First-principles data

r²SCAN+rVV10 with HSE06 band edges run on ordered MgTe0.5Se0.5 (Cm, No. 8), Pm at the Mg position (Pm(Mg)), 2a site (0.75, 0, 0.21), most favorable growth conditions for the defect (remark: further charges may be stable) finished: formation energy with Fermi level at valence band top (charge +1) = -0.74 eV, formation energy with Fermi level at valence band top (charge 0) = 1.62 eV, formation energy with Fermi level at valence band top (charge -1) = 4.90 eV, formation energy with Fermi level at valence band top (charge -2) = 8.56 eV
HISS run on MnPtFe4 (Cmmm, No. 65) finished: density of states within about 0.2 eV of the Fermi level = 0.325 states/eV per atom, spin polarisation near the Fermi level = -30.84 %, largest spin moment on one atom = 4.224 μB
r2SCAN meta-GGA run on YSc3O6 (P21/m, No. 11) finished: calculated Kane energy of the transition across the least direct gap = 0.00 eV
r²SCAN+rVV10 run on BaCdSbP (I4/mmm, No. 139) finished: calculated band gap = 0.00 eV
r2SCAN meta-GGA run on WCu (P-1, No. 2) finished: phonon-limited resistivity at 300 K = 23.0 μΩ cm
r²SCAN+rVV10 run on GeN4H10F6 (P21/c) finished: electron density of states mass = 1.2 m_e, effective density of conduction states at 300 K = 3.5e+19 per cm³, distance to the next conduction band = 0.35 eV, hole mass = 7.1 m_e, hole density of states mass = 9.0 m_e, effective density of valence states at 300 K = 6.7e+20 per cm³
MACE-MPA-0 (machine-learned potential) run on Ni6HfAl (P-6m2) finished: lowest optical phonon at the zone centre (negative if imaginary) = 94.42 cm⁻¹
DFT (PBEsol) run on ordered Pb2PI0.5Br0.5 (P2/m, No. 10) finished: lowest optical phonon at the zone centre (negative if imaginary) = 34.94 cm⁻¹